Computed values

HSE gives C16H18ClN3O in P-1 a calculated least direct gap of 3.25 eV and a calculated band gap with spin-orbit coupling of 3.25 eV.